Calculated properties

We ran r2SCAN meta-GGA on Ti₃WCo₂ in P4/mmm and found that its unit-cell volume is 83.64 Å³ and its number of atoms in the cell is 6.
When BaSr₂CdTe₄ in P2/m is calculated with DFT (PBEsol), the cell volume V is 285.3 Å³ and the number of formula units Z is 1.
We ran DFT-LDA on Ti2Ru3Ga in P4/mmm and found that its unit cell volume (Z = 1) is 81.81 Å³.
We ran DFT (PBEsol) on ScMnAu2 in P4/mmm (remark: not the ground state) and found that its volume of the conventional unit cell is 68.62 Å³, its number of atoms in the cell is 4 and its volume per atom is 17.15 Å³.
When LaY5SbAs5 in P1 is calculated with PET-OMAD-S (machine-learned potential), the conventional cell volume (12 atoms) is 304.9 Å³.
We ran r2SCAN meta-GGA on In₂VO₄(AsO₄) in Pmmn and found that its unit cell volume (Z = 2) is 319.7 Å³.
We ran r2SCAN meta-GGA on Fe3Al2Sn in P-3m1 (remark: doubtful) and found that its cell volume (6 atoms) is 82.71 Å³ and its volume per atom is 13.79 Å³.
When La₂YCd in P4/mmm is calculated with r2SCAN+SOC, the unit cell volume is 125.4 Å³ and the number of atoms in the cell is 4.
When AlInSb₂ in P4̄m2 is calculated with SevenNet-0 (machine-learned potential), the unit cell volume is 133.3 Å³ and the number of atoms in the cell is 4.
When MnAl₂Te₄ in Fmm2 is calculated with DFT (PBEsol), the volume of the unit cell (Z = 4) is 843.9 Å³.
When MnRuSn in C2/m is calculated with r2SCAN meta-GGA, the volume of the unit cell (24 atoms) is 386.9 Å³.
When Cr₂MnFeAl₂ in P4mm is calculated with r2SCAN meta-GGA, the conventional cell volume is 82.02 Å³ and the number of atoms in the cell is 6.
We ran MACE-MPA-0 (machine-learned potential) on NaInW2O8 in P2 and found that its volume of the conventional unit cell is 153.6 Å³ and its number of formula units Z is 1.
We ran DFT (PBE) on RuAg in P6̄m2 and found that its volume of the unit cell (Z = 1) is 31.51 Å³ and its volume per atom is 15.76 Å³.
When zinc-blende BeS in F4̄3m is calculated with r2SCAN+D4, the unit cell volume is 114.5 Å³, the number of atoms in the cell is 8 and the volume per atom is 14.32 Å³.
We ran PET-OMat-S+D3(BJ) (machine-learned potential) on SnS2 in Fd-3m and found that its cell volume is 1104 Å³ and its number of formula units Z is 16.
We ran DFT-LDA on Ga₆P₃As₂Sb in P3m1 and found that its cell volume V is 263.9 Å³ and its number of atoms in the cell is 12.
When TaOBr₃ in P4₂/m is calculated with r2SCAN meta-GGA, the volume of the conventional unit cell (Z = 4) is 651.4 Å³ and the volume per atom is 32.57 Å³.
When Li₃Cu in Pm3̄m is calculated with PET-OMAD-S (machine-learned potential), the cell volume V is 59.54 Å³ and the number of atoms in the cell is 4.
We ran DFT (PBE) on CoTi₂P₂Cl₂ in Cm and found that its conventional cell volume (Z = 2) is 263.4 Å³ and its volume per atom is 18.82 Å³.
When Ra₂ScBiO₆ in Fm3̄m is calculated with r2SCAN meta-GGA, the cell volume V is 609.7 Å³ and the number of formula units Z is 4.
When CoCu in P6̄m2 is calculated with SevenNet-0 (machine-learned potential), the cell volume V (Z = 1) is 22.87 Å³ and the volume per atom is 11.43 Å³.
When MgGa₂SnAs₄ in I4̄2m is calculated with r2SCAN meta-GGA, the unit cell volume (16 atoms) is 401.8 Å³ and the volume per atom is 25.11 Å³.
We ran r2SCAN+rVV10 on Eu₂TeBr₂ in P3̄m1 and found that its cell volume (Z = 1) is 172.4 Å³.